[r²SCAN+rVV10] C2/m Al2O3(100) on Fm-3m Ag(100) (remark: an idealized interface; this method failed its lab check): inverse interface capacitance with relaxed ions = 1.7 m²/F, added equivalent oxide thickness with relaxed ions = 0.6 Å
[r²SCAN] SrCu4Ag8 (I4/mmm): absorption of a small sphere in water (400 to 700 nm) = 32 μm²/μm³, absorption of a small sphere in water (700 to 1350 nm) = 2.0 μm²/μm³
[r²SCAN] MgMn₂S₄ (Imma): energy above hull = 42 meV/atom, cohesive energy = 3.95 eV/atom, density = 3.30 g/cm³
[r²SCAN+U shifted to the HSE06 gap] Sr₃Ni₂O₅ (Immm): calculated onset above band gap = 0.40 eV, onset of direct absorption at 10 per μm = 3.50 eV, direct absorption at 589 nm = 0.00 per μm, efficiency of an ideal solar cell 0.5 μm thick by direct absorption = 7.4 %
[r²SCAN] V₅Mo₂Rh (I4/mmm): bulk modulus = 234 GPa
[r²SCAN+U+rVV10] FeAuI₄ (I-4): energy above hull = 104 meV/atom, density = 5.76 g/cm³, formation energy with spin-orbit coupling = -0.116 eV/atom
[r²SCAN] Cd₂ZnS₃ (Imm2): isochoric specific heat at 298 K = 0.357 J/(g K)
[rev-vdW-DF2] cobalt triantimonide skutterudite: calculated band gap = 0.15 eV; vs expt.: band gap 0.04 eV (skutterudite, p-type, low-temperature quantum oscillations, Shubnikov-de Haas)
[optB88-vdW] C₁₆H₄F₆P₂Se₂ (P-1): electron effective mass = 4.71 electron masses
[r²SCAN] MgBeSe₂ (I-42d), electron trapped by its own lattice distortion (remark: no self-trapped carrier was found): trapping energy = 0.00 eV
[r²SCAN+rVV10 with HSE06 band edges] In₆WO₁₂ (0001) (R-3)/Mg₃Sb₂ (0001) (P-3m1) interface: valence offset (film less substrate) = -3.72 eV, conduction offset (film less substrate) = -0.515 eV
[r²SCAN] Ca₂Au₂In (Immm): interband ε2 (3 eV) = 4.4, interband ε2 (5 eV) = 5.4